First-principles data

1. triclinic B₂F₇Rb (P1, triclinic): HSE06, on the structure from r2SCAN electronic permittivity in HSE06 1.72